First-principles data

With r2SCAN+D3(BJ), we obtain for Al4N3P in P3m1, No. 156 (remark: doubtful: the cell may not be fully relaxed) a volume of the unit cell (Z = 2) of 279.4 Å³. With SevenNet-0 (machine-learned potential), we obtain for CaLuSeS in P4mm, No. 99 a volume of the unit cell (8 atoms) of 181.8 Å³. Calculations on ordered ZnTe0.5Se0.5 in Cm, No. 8 with r2SCAN+rVV10 yield a volume of the unit cell (16 atoms) of 402.6 Å³. Calculations on Pb2SnSe2Te in Imm2, No. 44 with DFT (PBEsol) yield a volume of the unit cell (Z = 2) of 350.8 Å³ and a volume per atom of 29.23 Å³. With r2SCAN meta-GGA, we obtain for Sc2IrAl3 in R-3m, No. 166 a volume of the unit cell (hexagonal axes) of 306.4 Å³, a number of formula units Z of 3 and a volume per atom of 17.02 Å³. Calculations on In4TeSe2S in Cm with r2SCAN+D3(BJ) yield a volume of the unit cell (16 atoms) of 487.4 Å³. Calculations on Tl2Cr2O7 in C2/c with r2SCAN+rVV10 yield a volume of the unit cell of 706.6 Å³, a number of formula units Z of 4 and a volume per atom of 16.06 Å³. With r2SCAN meta-GGA, we obtain for LuTaN2 in P63/mmc, No. 194 a volume of the unit cell of 92.40 Å³, a number of formula units Z of 2 and a volume per atom of 11.55 Å³. Calculations on Zr3CN2 in Immm, No. 71 with MACE-MPA-0 (machine-learned potential) yield a volume of the unit cell of 149.5 Å³ and a number of atoms in the cell of 12. Calculations on ReSSe in P-3m1, No. 164 with PBE+D3(BJ) yield a volume of the unit cell of 107.5 Å³ and a number of formula units Z of 2. With r2SCAN meta-GGA, we obtain for Y12Fe6Sn in Im-3, No. 204 a volume of the unit cell of 951.5 Å³ and a number of atoms in the cell of 38. Calculations on Ti2Ru4GaAs in P4/mmm, No. 123 with r2SCAN meta-GGA yield a volume of the unit cell (Z = 1) of 110.4 Å³.